Compound  Symmetry  Functional  Result
scheelite-type MoO4Pb  -  r2SCAN+rVV10  volume of the unit cell 352.5 Å³; number of formula units Z 4
AsCrMn  P4/nmm  DFT-r2SCAN  volume of the unit cell (Z = 2) 96.60 Å³
H4PtSr2  I4/mmm  DFT-PBEsol  volume of the unit cell (14 atoms) 197.1 Å³
La3Ru4Ge4  I4/mmm  DFT-r2SCAN  volume of the unit cell (Z = 2) 453.9 Å³; volume per atom 20.63 Å³
LaMg9Rh2  I4_1/amd  DFT-r2SCAN  volume of the unit cell 1013 Å³; number of atoms in the cell 48
Ir3MgNbSb3V  Cm  DFT-r2SCAN  volume of the unit cell (18 atoms) 350.1 Å³; volume per atom 19.45 Å³
Pt2ScZn2  P4/mmm  DFT-PBEsol  volume of the unit cell (5 atoms) 82.26 Å³
Pt4RuTa  F-43m  MACE-MPA-0 (machine-learned potential)  volume of the unit cell (24 atoms) 390.2 Å³
AsFe4KTe3  Amm2  r2SCAN+rVV10  volume of the unit cell (Z = 2) 481.0 Å³
Rh  I4/mmm  WC  volume of the unit cell (2 atoms) 27.97 Å³; volume per atom 13.99 Å³
Hg2TeS  R-3m  WC  volume of the unit cell (hexagonal axes, 12 atoms) 286.1 Å³
NaO2Ru  C2/m  DFT-r2SCAN  volume of the unit cell 86.08 Å³; number of formula units Z 2
Ba3F14SrZn3  P31m  DFT-PBEsol  volume of the unit cell 309.9 Å³; number of formula units Z 1
B6Mn5  Cmmm  r2SCAN+rVV10  volume of the unit cell 179.7 Å³; number of atoms in the cell 22
LaLuZrGa2  I-4m2  DFT-HSE06  volume of the unit cell 251.8 Å³; number of formula units Z 2
spinel MgS4Sc2  -  DFT-PBEsol  volume of the unit cell (56 atoms) 1186 Å³